First-principles data

- Pt₂Nb (space group #71): PBEsol+SOC transition temperature T_c calculated with μ* set to 0.10 0.68 K, transition temperature T_c calculated with μ* set to 0.16 0.00 K
- Rh₄SrAs₂ (space group #136): r²SCAN transition temperature T_c calculated with μ* set to 0.10 0.25 K, transition temperature T_c calculated with μ* set to 0.16 0.00 K
- melonite (nickel ditelluride): r²SCAN transition temperature T_c calculated with μ* set to 0.10 0.95 K, transition temperature T_c calculated with μ* set to 0.16 0.23 K
- AuPdSr₂As₂ (space group #187): PBEsol+SOC transition temperature T_c calculated with μ* set to 0.10 0.00 K, transition temperature T_c calculated with μ* set to 0.16 0.00 K
- hexagonal tantalum heminitride (space group #162): r²SCAN transition temperature T_c calculated with μ* set to 0.10 0.76 K, transition temperature T_c calculated with μ* set to 0.16 0.12 K
- Ca2ZrIr3 (space group P63/mmc): r²SCAN transition temperature T_c calculated with μ* set to 0.10 15 K, transition temperature T_c calculated with μ* set to 0.16 12 K